DFT results

* LuP3O9 in Cc: r2SCAN (remark: signs depend on the cell's orientation) ionic contribution to the electro-optic coefficient r42 -0.38 pm/V, ionic contribution to the electro-optic coefficient r23 -0.34 pm/V, ionic contribution to the electro-optic coefficient r33 0.19 pm/V, ionic contribution to the electro-optic coefficient r11 -0.12 pm/V, ionic contribution to the electro-optic coefficient r13 0.25 pm/V, ionic contribution to the electro-optic coefficient r21 -0.21 pm/V
* MgCd3STe3 in P3m1: PBEsol hole effective mass m_h* harmonically averaged over directions 0.229 m_0, shear modulus (VRH average) 13.89 GPa, E_Hill 37.57 GPa, elastic stiffness c11 62.38 GPa, elastic stiffness c12 34.84 GPa
* LaPt4Bi12 in No. 204: r²SCAN+rVV10 V_zz(La) 0.00 ×10²¹ V/m², V_zz(Bi) 12.8 ×10²¹ V/m², quadrupole asymmetry parameter for bismuth 0.09, magnitude of the Bi quadrupole coupling constant 130 MHz, highest ν_NQR(Bi) 21.7 MHz
* La3InCrS7 in No. 1: HSE06 calculated minimum direct band gap 2.21 eV
* Li10Zn4O9 in No. 137: r2SCAN Pugh's ratio B/G 1.70, longitudinal speed of sound 7.19 km/s, transverse speed of sound 4.13 km/s, Debye velocity 4.58 km/s, θ_Debye 647 K, lower limit of lattice thermal conductivity 1.9 W m-1 K-1
* SrBr2·6H2O in No. 150: r²SCAN+rVV10 ΔE(VB1–VB2) 0.00 eV
* Y2RhCuGa4 in No. 38: r2SCAN worst-axis resistivity scaling figure of merit ρ_0 × λ 27.8 ×10⁻¹⁶ Ω m²
* manganese diphosphide (MnP2) in No. 191: HSE06 (remark: not the ground state) near-Fermi-level density of states (DOS, window half-width ≈ 0.4 eV) 0.424 states/eV per atom, max. Γ phonon freq. (computed cell) 239.7 cm^-1, maximum atom-resolved spin moment 4.399 μ_B
* CuCoGaF6 in P-31c, at 300 K: r²SCAN+U frequency ω at which the normalized cumulative κ_L of 100 nm grains reaches 50% 60 cm^-1, frequency ω at which the normalized cumulative κ_L of 100 nm grains reaches 90% 259 cm^-1
* Nd3ON2 in No. 164: r²SCAN, for the best-conducting or the mean polarisation interband onset energy (interband ε₂ = 1, best-conducting or average polarisation) 0.43 eV, energy of the first plasmon for the polarisation of highest conductivity or averaged over polarisations 1.98 eV
* BaSrGa4O8 in No. 44, T = 300 K: r2SCAN intragranular κ_lat along the a axis (grain size 100 nm) 1.8 W m-1 K-1, intragrain lattice thermal conductivity along b for a grain size of 100 nm 1.8 W m-1 K-1, c-axis κ_ph within one 100 nm crystallite 1.7 W m-1 K-1
* Zr8C3N2 in No. 12: r2SCAN rigidity modulus 97.2 GPa, E 243 GPa, lateral contraction ratio ν 0.25, mass density 6.47 g/cc, bulk modulus 161 GPa, universal elastic anisotropy (A_U) 0.40
* AgRu(SO4)2 in No. 12: r2SCAN T_MF 61 K, Weiss constant θ -63 K, spin wave (SW) bandwidth W_SW 32 meV, maximum spin wave speed c_max 25 km/s
* Cu2PdTe2Se in No. 12: r2SCAN density of states at the Fermi level 0.28 per eV per atom
* MnNi5 in C2/m: r2SCAN E_f -0.09 eV/atom
* Zr7In in Fm-3m: r2SCAN 450 nm reflectance 49 %, 550 nm reflectance 50 %, 633 nm reflectance 57 %, 650 nm reflectance 60 %
* In3GaSeS3 in No. 6: PBEsol (remark: doubtful: it relaxed to a cell whose proportions differ from the given one's by over 8%) transverse elastic wave velocity in the polycrystal 2.020 km/s, θ_D^el 234.8 K
* Heusler ScAu2Al: r2SCAN phonon energy at which the cumulative resistivity at 77 K reaches 50% of its total 3.5 meV
* Sc3Ni7Al2 in No. 166: r2SCAN average Bader charge of Sc 1.55 e, average Bader charge of Ni -1.11 e, average Bader charge of Al 1.56 e
* CdMg2S2Se in No. 44: r2SCAN static k value 7.3
* O0.6La0.4 glass, interstitial Co (Co(i)): HSE06 (remark: this method missed its lab check; a learned potential made the glass) standard deviation over sites of the vertical charge transition level above the VBM, charge +3 to +2 0.17 eV, standard deviation over sites of the vertical charge transition level above the VBM, charge +2 to +3 0.20 eV, standard deviation over sites of the vertical charge transition level above the VBM, charge +1 to +2 0.48 eV, standard deviation over sites of the vertical charge transition level above the VBM, charge 0 to +1 0.23 eV
* Pd4Ag in R-3m, +1% uniaxial strain along [11-20]: r2SCAN cell volume per atom 15.4 Å³/atom
* La2Rh3CuAs4 in No. 115: r2SCAN average Bader charge of La 1.60 e, average Bader charge of Rh -0.54 e, average Bader charge of Cu 0.10 e, average Bader charge of As -0.42 e
* AuMgBi in No. 166: r2SCAN lowest q = 0 optical phonon frequency ν_opt (minus sign if imaginary) 34.36 cm^-1
* Ag2F3 in No. 15: r2SCAN ΔE to next VB (same spin) 0.06 eV
* Ag2CdSnS4 in Pc, interstitial H: HSE06 transition level ε(-/+) measured from the VBM 1.42 eV, transition level ε(-/+) measured down from the CBM 0.16 eV
* (01-11)-oriented Li3ScBi2 surface in No. 164: r2SCAN E_vac − E_F 2.91 eV
* Na2LiPdF6 in No. 14: r2SCAN 300 K effective density of valence-band states N_V 3.1e+20 cm^-3, ΔE to next VB (same spin) 0.00 eV, splitting between the highest spin-up and highest spin-down valence states 1.10 eV
* tetragonal Ga2AsP (100) [zincblende (110)] on a cubic Ge (110) substrate: r²SCAN+rVV10 reversible work per unit area to separate the interface into two free surfaces 2.23 J m⁻², shortest cross-interface distance d_min 2.37 Å, dipole at the interface -0.04 eV
* BaSn2Bi2 in R-3m: r²SCAN+rVV10 ε_1 at 633 nm 19, optical dielectric constant (imaginary part, 633 nm) 30
* Ce6Ni6P17 in No. 217: r2SCAN saturation magnetisation μ_0M_s 0.043 T, DOS spin polarization at E_F 22 %
* NaBa3Pu2O9 in No. 8: r2SCAN net magnetization 0.00 Bohr magnetons per atom